First-principles data

Co74Mo13Sc13 glass
functional: r²SCAN
remark: a learned potential made the glass
S_vib at T = 300 K: 3.74 k_B per atom
zero-point energy: 34.2 meV atom⁻¹

Cu4Sn2Zr3 (P-62m)
functional: r²SCAN
E_hull: 66 meV atom⁻¹
cohesive energy of the solid: 4.66 eV per atom
density of states at the Fermi energy: 0.44 per eV per atom
Sommerfeld parameter γ from the bare DOS at EF: 9.36 mJ/(mol K²)
calculated density: 7.99 g/cm³
spin-orbit-corrected formation energy per atom: -0.314 eV per atom

CuPt4Sn (C2/m)
functional: r²SCAN
E_hull: 90 meV atom⁻¹
cohesive energy of the solid: 5.21 eV per atom
density of states at the Fermi energy: 0.41 per eV per atom
Sommerfeld parameter γ from the bare DOS at EF: 5.88 mJ/(mol K²)
calculated density: 17.1 g/cm³
spin-orbit-corrected formation energy per atom: -0.201 eV per atom

Ca3Ni4Y3 (Amm2)
functional: r²SCAN
E_hull: 128 meV atom⁻¹
cohesive energy of the solid: 3.86 eV per atom
density of states at the Fermi energy: 0.71 per eV per atom
Sommerfeld parameter γ from the bare DOS at EF: 16.6 mJ/(mol K²)
calculated density: 4.51 g/cm³

AsLi2MnO6 (C2)
functional: r2SCAN+U
E_hull: 158 meV atom⁻¹
density of states at the Fermi energy: 0.19 per eV per atom
Sommerfeld parameter γ from the bare DOS at EF: 4.4 mJ/(mol K²)
calculated density: 4.05 g/cm³

CoLa8PdRh2 (P2/m)
functional: r²SCAN
E_hull: 71 meV atom⁻¹
cohesive energy of the solid: 4.67 eV per atom
density of states at the Fermi energy: 0.89 per eV per atom
Sommerfeld parameter γ from the bare DOS at EF: 25.1 mJ/(mol K²)
calculated density: 6.39 g/cm³

AlNb4Sb2 (I4/mcm)
functional: r²SCAN
E_hull: 0.0 meV atom⁻¹
cohesive energy of the solid: 5.32 eV per atom
density of states at the Fermi energy: 0.29 per eV per atom
Sommerfeld parameter γ from the bare DOS at EF: 4.83 mJ/(mol K²)
calculated density: 7.75 g/cm³
spin-orbit-corrected formation energy per atom: -0.404 eV per atom

Rh2CuSb (I4/mmm)
functional: r²SCAN
E_hull: 0.0 meV atom⁻¹
cohesive energy of the solid: 4.65 eV per atom
density of states at the Fermi energy: 0.32 per eV per atom
Sommerfeld parameter γ from the bare DOS at EF: 3.04 mJ/(mol K²)
calculated density: 11.12 g/cm³
spin-orbit-corrected formation energy per atom: -0.310 eV per atom